DFT results

## In2Sn (Fm-3m)
r²SCAN results
cohesive energy Ec: 2.63 eV per atom
density of states at the Fermi level: 0.22 per eV per atom
unenhanced Sommerfeld coefficient γ: 1.53 mJ/(mol K²)
ρ_calc: 6.26 g/cm^3
formation energy with SOC: 0.055 eV per atom

## Ti2V4Al3N3 (C2/c)
r²SCAN results
cohesive energy Ec: 5.47 eV per atom
density of states at the Fermi level: 0.42 per eV per atom
unenhanced Sommerfeld coefficient γ: 11.9 mJ/(mol K²)
ρ_calc: 4.85 g/cm^3

## BaSr17 (C2/m)
r²SCAN results
cohesive energy Ec: 1.82 eV per atom
density of states at the Fermi level: 0.90 per eV per atom
unenhanced Sommerfeld coefficient γ: 38.2 mJ/(mol K²)
ρ_calc: 2.59 g/cm^3

## Na4MnNp3Se8 (R-3m)
r2SCAN+rVV10 results
cohesive energy Ec: 4.33 eV per atom
density of states at the Fermi level: 0.17 per eV per atom
unenhanced Sommerfeld coefficient γ: 6.6 mJ/(mol K²)
ρ_calc: 6.12 g/cm^3
formation energy with SOC: -1.548 eV per atom

## ScHfZr6 (Amm2)
r²SCAN results
cohesive energy Ec: 5.57 eV per atom
density of states at the Fermi level: 0.65 per eV per atom
unenhanced Sommerfeld coefficient γ: 12.24 mJ/(mol K²)
ρ_calc: 6.84 g/cm^3
formation energy with SOC: -0.002 eV per atom

## GdFe4B (P6/mmm)
r²SCAN results
cohesive energy Ec: 4.97 eV per atom
density of states at the Fermi level: 0.39 per eV per atom
unenhanced Sommerfeld coefficient γ: 5.52 mJ/(mol K²)
ρ_calc: 8.18 g/cm^3

## YbMg2Sb2 (P-3m1)
r2SCAN+rVV10 results
cohesive energy Ec: 3.14 eV per atom
density of states at the Fermi level: 0.17 per eV per atom
unenhanced Sommerfeld coefficient γ: 2.00 mJ/(mol K²)
ρ_calc: 5.62 g/cm^3
formation energy with SOC: -0.831 eV per atom

## LuU4O4S5 (I4/mmm)
r²SCAN results
cohesive energy Ec: 6.53 eV per atom
density of states at the Fermi level: 0.32 per eV per atom
unenhanced Sommerfeld coefficient γ: 10.5 mJ/(mol K²)
ρ_calc: 8.89 g/cm^3
formation energy with SOC: -2.795 eV per atom

## VNiAl2 (P4/mmm)
r²SCAN results
cohesive energy Ec: 4.62 eV per atom
density of states at the Fermi level: 0.37 per eV per atom
unenhanced Sommerfeld coefficient γ: 3.52 mJ/(mol K²)
ρ_calc: 5.16 g/cm^3

## In4SnBi (Pmmn)
r²SCAN results
cohesive energy Ec: 2.46 eV per atom
density of states at the Fermi level: 0.46 per eV per atom
unenhanced Sommerfeld coefficient γ: 6.48 mJ/(mol K²)
ρ_calc: 7.81 g/cm^3
formation energy with SOC: 0.062 eV per atom

## BaNiN (P4/mmm)
r²SCAN results
cohesive energy Ec: 4.41 eV per atom
density of states at the Fermi level: 0.40 per eV per atom
unenhanced Sommerfeld coefficient γ: 2.82 mJ/(mol K²)
ρ_calc: 5.97 g/cm^3

## V6Zn2C (P-62m)
r²SCAN results
cohesive energy Ec: 4.46 eV per atom
density of states at the Fermi level: 0.81 per eV per atom
unenhanced Sommerfeld coefficient γ: 17.28 mJ/(mol K²)
ρ_calc: 6.64 g/cm^3